Formula; Symmetry; Theory; Result
orthorhombic TiHfGe2O8; Imm2; BEEF-vdW; "unit cell volume 260.0 Å³; number of atoms in the cell 24; volume per atom 10.83 Å³"
zinc-blende gallium(III) phosphide; -; PW91; "cell volume 169.9 Å³; number of atoms in the cell 8; volume per atom 21.23 Å³"
tetragonal CuLaSb2; P4/nmm; PET-MAD-S 1.6 (machine-learned potential); "unit cell volume 199.6 Å³; number of atoms in the cell 8"
hexagonal Pt4GeSn; P-6m2; PET-MAD-S 1.6 (machine-learned potential); "cell volume V 97.14 Å³; number of formula units Z 1"